Calculations on carbonyl sulphide (COS) (space group R3m) with PET-OMat-S+D3(BJ) (machine-learned potential) yield a volume of the conventional unit cell (hexagonal axes) of 191.9 Å³ and a number of formula units Z of 3.
With PET-OMat-S (machine-learned potential), we obtain for Hf4CN2 (space group I-4m2) a volume of the conventional unit cell of 189.9 Å³ and a number of formula units Z of 2.
With LDA, we obtain for YAl$_{4}$BN$_{6}$ (space group P3m1) a volume of the conventional unit cell (Z = 1) of 125.6 Å³.
Calculations on Sn$_{7}$Si$_{9}$ (space group R3m) with PBEsol yield a volume of the conventional unit cell (hexagonal axes, 48 atoms) of 1246 Å³ and a volume per atom of 25.96 Å³.
Calculations on Al3As2Sb (space group Imm2) with r2SCAN yield a volume of the conventional unit cell (12 atoms) of 299.2 Å³ and a volume per atom of 24.93 Å³.
Calculations on LuAuSn (space group P6$_{3}$mc) with MACE-MPA-0 (machine-learned potential) yield a volume of the conventional unit cell (6 atoms) of 138.0 Å³ and a volume per atom of 23.00 Å³.
Calculations on Ti$_{3}$Ta$_{3}$C$_{2}$N$_{4}$ (space group P3m1) with PBEsol yield a volume of the conventional unit cell of 121.2 Å³ and a number of formula units Z of 1.
With HSEsol, we obtain for NaAu$_{2}$Cl$_{3}$ (space group I4/mmm) a volume of the conventional unit cell of 292.4 Å³ and a number of atoms in the cell of 12.